Simulation summary

r²SCAN+rVV10 with HSE06 band edges gives a S substitutional on O (S_O) in α-Bi2O2(SeO3) (space group Aem2) (position 8d, fractional coordinates 0.42, 0.15, 0.17, growth limit with the lowest E_form for this defect) a midgap formation energy of 3.16 eV.

r²SCAN+U predicts that double perovskite Ca2FeOsO6 (space group P21/c) has an electron effective mass me* along the b direction of 2.1 m0, a conduction-band effective mass at 3° from the normal to the (001) plane of 3.5 m0 and an electron effective mass along a direction 3° from [100] of 4.7 m0.

HSE gives Li5ScF8 (space group P4332) a theoretical minimum vertical gap between the valence and conduction bands of 9.19 eV.

LDA gives a neutral Mg antisite on the Sn site (Mg_Sn) in MgIn2SnO6 (space group R3) (40-atom supercell) a net spin magnetization integrated over the cell of 2 μ_B and a largest atomic spin magnetic moment of 0.236 μ_B.